Formula, Space group, Case, measured, Method, Remark, Result
YCo2P2, "I4/mmm, tetragonal", -, -, RPA@PBEsol, doubtful: it includes the strain energy of another functional's geometry, E_form -0.97 eV atom⁻¹
Li3SrTcN3, R-3, -, -, DFT-r2SCAN, -, m*_DOS (electrons) 6.1 m0; effective conduction band density of states (300 K) 3.8e+20 per cm³; energy separation between the two lowest conduction bands 0.14 eV; hole mass 2.0 m0; m_dh* 7.4 m0; effective DOS N_v (T = 300 K) 5e+20 per cm³
PbCdTe2, "R3m, rhombohedral", -, -, DFT-PBEsol, -, average electron effective mass 0.42 m0
Pd3Cu7, "C2/m, monoclinic", -, -, DFT-r2SCAN, -, interband contribution to ε_2 at 3 eV 9.8; interband contribution to ε_2 at 5 eV 5.4
Y4MgAg, "P4/mmm, tetragonal", -, -, r²SCAN+SOC, -, E_form -0.12 eV atom⁻¹
FeAsO4 (ferric arsenate), "P-1, triclinic", "neutral arsenic vacancy (V_As), in the arsenic-rich limit", -, r²SCAN+U, -, change in total magnetic moment 1 μ_B
Ruddlesden–Popper Sr3Ti2O7, -, biaxially strained by -1.5% in the (110) plane, -, mBJ, -, calculated E_g (direct) 3.253 eV
V4MnRu5, "P4/mmm, tetragonal", -, -, DFT-r2SCAN, -, interband contribution to ε_2 at 0.5 eV 72; interband contribution to ε_2 at 0.75 eV 44; interband contribution to ε_2 at 1 eV 41; interband contribution to ε_2 at 1.25 eV 42; interband contribution to ε_2 at 1.5 eV 40; interband contribution to ε_2 at 2 eV 40
Tl3PaSn2S6, C2/m, -, -, r²SCAN+rVV10, -, average electron effective mass 16.00 m0
WPd4Ag, "Pmmm, orthorhombic", -, -, DFT-r2SCAN, -, Pd–Pd nearest-neighbor distance 2.65 Å; d_NN(W–Pd) 2.66 Å; Ag–Ag nearest-neighbor distance 2.77 Å
PdP2O6, "Pmna, orthorhombic", at 300 kelvin, -, DFT-r2SCAN, -, a-axis phonon thermal conductivity κ_ph 11 W/(m·K); κ_lat (b axis) 22 W/(m·K); phonon thermal conductivity parallel to c 13 W/(m·K)
MnGa2Cl8, "Pc, monoclinic", -, -, r²SCAN+U+rVV10, -, single-layer total magnetization 5 μB per formula unit; layer thickness z_max − z_min from atomic coordinates 8.14 Å; interlayer d-spacing of the bulk 6.38 Å; nearest atom-pair distance across the interlayer gap 3.60 Å
TcPd, "P-6m2, hexagonal", -, -, DFT-r2SCAN, -, magnetic moment 0.00 Bohr magnetons per atom
ordered ZnSe0.5S0.5, "P-4m2, tetragonal", -, -, DD-r²SCANH with spin-orbit coupling, -, calculated band gap 3.14 eV
Hf(0001) on top of YB12(111), -, -, -, r²SCAN+rVV10, -, ideal work of separation (W_sep) 8.49 J/m2; shortest distance across the interface 2.43 Å; contact potential difference Φ(Hf) − Φ(YB12) -1.41 eV
hexagonal Ce3Al, -, -, formation enthalpy = -22 kcal/mol (298 K), AM05, -, E_form -0.13 eV atom⁻¹